DFT results

Crystal & Symmetry & System & Functional & net magnetization [μB/atom] \\
\hline
Mg(OH)Br & P6_3mc & - & PBE & 0.00 \\
perovskite SrTaO2N & - & - & HSE06 & 0.00 \\
Rb2Cu2GeS4 & C222 & - & rev-vdW-DF2 & 0.00 \\
LiSrSb & Pnma & - & optB86b-vdW & 0.00 \\
ZrCl4 & Pca2_1 & - & r2SCAN+rVV10 & 0.00 \\
KNbWO6 & R3m & - & r2SCAN & 0.00 \\
Mn2ZnAl & P4/mmm & (110) face, slab thickness = 5.7 Å & PBE & 1.45 \\
Th2Au & I4/mcm & - & r2SCAN & 0.00 \\
KNaP2O6 & P1 & - & r2SCAN+rVV10 & 0.00 \\
BaI2F & P4/nmm & - & rev-vdW-DF2 & 0.00 \\
cubic PtBi2 & - & - & r2SCAN & 0.00 \\
IrF5 & Cmcm & - & PBE & 0.00 \\
TlFe(SeO4)2 & P321 & - & r2SCAN & 0.42 \\
Li2PtH4 & I4/mmm & - & r2SCAN & 0.00 \\
Mg2Ru & I4/mmm & - & r2SCAN & 0.00 \\
ThCd3 & Pm-3m & - & r2SCAN & 0.00 \\